We ran r2SCAN meta-GGA on ScPd$_{2}$Zn$_{3}$ (space group P6/mmm) and found that its partial DOS of Sc 3d states at E$_{F}$ per eV and Sc atom is 1.42, its partial DOS of Pd 4d states at E$_{F}$ per eV and Pd atom is 0.14 and its partial DOS of Zn 3d states at E$_{F}$ per eV and Zn atom is 0.012.

We ran r2SCAN meta-GGA on Heusler Li$_{2}$CaSn and found that its partial DOS of Ca 3d states at E$_{F}$ per eV and Ca atom is 0.062, its partial DOS of Sn 5s states at E$_{F}$ per eV and Sn atom is 0.00 and its partial DOS of Sn 5p states at E$_{F}$ per eV and Sn atom is 0.003.

We ran r2SCAN+U on Li2V6O13 (space group C2/m) and found that its partial DOS of V 3d states at E$_{F}$ per eV and V atom is 0.65 and its partial DOS of O 2p states at E$_{F}$ per eV and O atom is 0.12.

When MgMnP (space group P4/nmm) is calculated with r2SCAN meta-GGA, the partial DOS of Mn 3d states at E$_{F}$ per eV and Mn atom is 0.73 and the partial DOS of P 3p states at E$_{F}$ per eV and P atom is 0.19.

When Sc$_{3}$Mg$_{3}$IrGe$_{2}$ (space group P-62m) is calculated with r2SCAN meta-GGA, the partial DOS of Sc 3d states at E$_{F}$ per eV and Sc atom is 0.65, the partial DOS of Ir 5d states at E$_{F}$ per eV and Ir atom is 0.28, the partial DOS of Ge 4s states at E$_{F}$ per eV and Ge atom is 0.010 and the partial DOS of Ge 4p states at E$_{F}$ per eV and Ge atom is 0.32.

When Y$_{3}$Te$_{2}$S (space group I4/mmm) is calculated with r2SCAN+rVV10, the partial DOS of Y 4d states at E$_{F}$ per eV and Y atom is 0.64, the partial DOS of Te 5s states at E$_{F}$ per eV and Te atom is 0.006, the partial DOS of Te 5p states at E$_{F}$ per eV and Te atom is 0.076 and the partial DOS of S 3p states at E$_{F}$ per eV and S atom is 0.044.

When Y$_{2}$Zn$_{2}$In (space group Cmmm) is calculated with r2SCAN meta-GGA, the partial DOS of Y 4d states at E$_{F}$ per eV and Y atom is 1.23, the partial DOS of Zn 3d states at E$_{F}$ per eV and Zn atom is 0.018, the partial DOS of In 5s states at E$_{F}$ per eV and In atom is 0.023 and the partial DOS of In 5p states at E$_{F}$ per eV and In atom is 0.40.

We ran r2SCAN meta-GGA on ScFe2GaC (space group Cmcm) and found that its partial DOS of Sc 3d states at E$_{F}$ per eV and Sc atom is 0.38, its partial DOS of Fe 3d states at E$_{F}$ per eV and Fe atom is 0.71, its partial DOS of Ga 4s states at E$_{F}$ per eV and Ga atom is 0.025, its partial DOS of Ga 4p states at E$_{F}$ per eV and Ga atom is 0.27 and its partial DOS of C 2p states at E$_{F}$ per eV and C atom is 0.17.